DFT results

| Compound | Symmetry | Theory | Result |
|---|---|---|---|
| cubic F<sub>6</sub>PbSr | Fm-3m, No. 225 | PET-MAD-S 1.6 (machine-learned potential) | cell volume V 719.3 Å³; number of atoms in the cell 32; volume per atom 22.48 Å³ |
| hexagonal Al<sub>2</sub>BaIr<sub>2</sub>O<sub>7</sub> | P6<sub>3</sub>/m, No. 176 | HSE | cell volume V 310.3 Å³; number of atoms in the cell 24 |
| tetragonal Ni<sub>4</sub>Ru<sub>8</sub>Ti<sub>3</sub>V | I4/mmm, No. 139 | PET-OMat-S (machine-learned potential) | cell volume V 424.1 Å³; number of formula units Z 2 |
| permingeatite (Cu<sub>3</sub>SbSe<sub>4</sub>) | - | GGA-PBE | cell volume V 374.2 Å³; number of atoms in the cell 16 |
| InAl2N3 | Cmc21 | GGA-PBEsol | cell volume V (24 atoms) 285.1 Å³ |
| MgCd2AsClI2 | Pm | HSE | cell volume V 248.3 Å³; number of atoms in the cell 7; volume per atom 35.46 Å³ |
| orthorhombic Mg<sub>3</sub>SSe<sub>2</sub> | Immm, No. 71 | PET-OMat-S (machine-learned potential) | cell volume V (12 atoms) 238.4 Å³ |
| orthorhombic BaCa<sub>3</sub>Se<sub>4</sub> | Imma, No. 74 | PET-OMat-S (machine-learned potential) | cell volume V 946.8 Å³; number of formula units Z 4 |
| HfNi3Ga2 | P63/mmc | r²SCAN | cell volume V 160.4 Å³; number of formula units Z 2 |
| tetragonal Cu<sub>2</sub>F<sub>8</sub>NaYb | I422, No. 97 | r2SCAN+U | cell volume V 287.8 Å³; number of atoms in the cell 24; volume per atom 11.99 Å³ |
| orthorhombic FeNi<sub>2</sub>Pt | Pmm2, No. 25 | vdW-DF | cell volume V 157.3 Å³; number of atoms in the cell 12 |
| ScInAl2N4 | R-3m | GGA-PBEsol | cell volume V (hexagonal axes) 241.7 Å³; number of formula units Z 3 |
| Sr2CrOsO5 | I4mm | r²SCAN | cell volume V 236.0 Å³; number of formula units Z 2 |
| orthorhombic Au<sub>3</sub>In<sub>3</sub>Sn<sub>2</sub> | Pmm2, No. 25 | PET-MAD-S 1.6 (machine-learned potential) | cell volume V 182.9 Å³; number of formula units Z 1; volume per atom 22.86 Å³ |
| orthorhombic Al<sub>3</sub>Lu<sub>2</sub>P<sub>3</sub>S<sub>3</sub> | Pmm2, No. 25 | r²SCAN | cell volume V (11 atoms) 273.7 Å³; volume per atom 24.88 Å³ |
| hexagonal Cl<sub>4</sub>GdH<sub>2</sub>Nd | P-6m2, No. 187 | r2SCAN+rVV10 | cell volume V 165.7 Å³; number of atoms in the cell 8; volume per atom 20.71 Å³ |